We ran r2SCAN on Ga2Te3 (Cc) and found that its shear modulus is 18 GPa and its modulus of elasticity is 45 GPa. When tetragonal Sr6AgZn (I4/mmm, No. 139) is calculated with r2SCAN, the shear modulus is 10.8 GPa, the modulus of elasticity is 27.0 GPa, the negative ratio of transverse to axial strain is 0.24, the crystal density is 3.45 g/cm³, the bulk modulus of elasticity is 17.6 GPa and the universal anisotropy factor AU is 0.46. We ran r²SCAN+rVV10 on monoclinic BaTh2S5 (P2_1/c, No. 14) and found that its shear modulus is 37.4 GPa, its modulus of elasticity is 95.4 GPa, its negative ratio of transverse to axial strain is 0.28, its crystal density is 6.34 g/cm³, its bulk modulus of elasticity is 70.2 GPa and its universal anisotropy factor AU is 0.09. We ran r2SCAN on Tl3Cu3Ta2S8 (C2) and found that its shear modulus is 10 GPa and its modulus of elasticity is 25 GPa. When monoclinic Sr2LaIrO6 (C2/m, No. 12) is calculated with r2SCAN, the shear modulus is 31.6 GPa, the modulus of elasticity is 87.9 GPa, the negative ratio of transverse to axial strain is 0.39, the crystal density is 6.74 g/cm³, the bulk modulus of elasticity is 131 GPa and the universal anisotropy factor AU is 8.8. We ran r²SCAN+rVV10 on wurtzite indium bismuthide and found that its shear modulus is 16.1 GPa, its modulus of elasticity is 42.4 GPa, its negative ratio of transverse to axial strain is 0.32, its crystal density is 7.11 g/cm³, its bulk modulus of elasticity is 38.3 GPa and its universal anisotropy factor AU is 0.32. When orthorhombic Sm3Co2Ge3 (Cmcm, No. 63) is calculated with r2SCAN, the shear modulus is 55.6 GPa, the modulus of elasticity is 138 GPa, the negative ratio of transverse to axial strain is 0.24, the crystal density is 8.12 g/cm³, the bulk modulus of elasticity is 88.5 GPa and the universal anisotropy factor AU is 0.24. We ran r2SCAN on SrGa2Sb2O7 (R32) and found that its shear modulus is 16.8 GPa, its modulus of elasticity is 46.0 GPa, its negative ratio of transverse to axial strain is 0.37, its crystal density is 4.77 g/cm³, its bulk modulus of elasticity is 55.3 GPa and its universal anisotropy factor AU is 3.2. We ran r2SCAN on Sc4RuIr (P4/mmm) and found that its shear modulus is 37.6 GPa, its modulus of elasticity is 97.3 GPa, its negative ratio of transverse to axial strain is 0.29, its crystal density is 6.46 g/cm³, its bulk modulus of elasticity is 76.5 GPa and its universal anisotropy factor AU is 0.24. When Ba3CaGe2O8 (P-3m1) is calculated with r2SCAN, the shear modulus is 46.8 GPa, the modulus of elasticity is 118 GPa, the negative ratio of transverse to axial strain is 0.26, the crystal density is 5.34 g/cm³, the bulk modulus of elasticity is 82.8 GPa and the universal anisotropy factor AU is 0.43. When brenkite (Ca2(CO3)F2) is calculated with r2SCAN, the shear modulus is 36.3 GPa, the modulus of elasticity is 94.7 GPa, the negative ratio of transverse to axial strain is 0.30, the crystal density is 3.17 g/cm³, the bulk modulus of elasticity is 75.0 GPa and the universal anisotropy factor AU is 0.77. Experiment gives Ca2(CO3)F2 (Pbcn) a density of 3.126 g/cm³ (brenkite, calculated from X-ray cell). We ran r2SCAN on hexagonal Y3CuSiS7 (P6_3, No. 173) and found that its shear modulus is 37.9 GPa, its modulus of elasticity is 96.9 GPa, its negative ratio of transverse to axial strain is 0.28, its crystal density is 4.01 g/cm³, its bulk modulus of elasticity is 72.6 GPa and its universal anisotropy factor AU is 0.36. In experiments on Y3CuSiS7 (P63), the density is 4.069 g/cm³ (hexagonal, X-ray density).